When BiPd₆Sc (#123) is calculated with r²SCAN, the volume of the unit cell (Z = 1) is 131.4 Å³ and the volume per atom is 16.42 Å³.